1. BaBAsO5 [P3121]: r2SCAN meta-GGA effective e33 along the optimum direction 0.15 C m⁻², largest longitudinal piezoelectric charge coefficient 1.8 pC/N, largest shear component of the piezoelectric strain tensor 4.3 pC/N, absolute value of the hydrostatic piezoelectric charge coefficient 0.0 pC/N, maximum g33 over all directions 23.5 mV m/N, (k_t²)_max 0.2 %
2. Sc₅Bi₂As [Pnma, #62]: r2SCAN meta-GGA total ms (with SOC) 0.80 μB per formula unit
3. La₂HAsO [I4̄m2, #119]: HSE06 hybrid DFT calculated band gap 0.5 eV
4. MnNi₆Zn [P4/mmm, #123]: DFT (PBEsol) ωp for majority-spin electrons 3.5 eV, N(EF) for majority spin 0.28 per eV per atom, majority-spin electron–phonon coupling constant λ 0.089, λtr (majority spin) 0.091, ωp for minority-spin electrons 3.0 eV, minority-spin DOS at EF 0.51 per eV per atom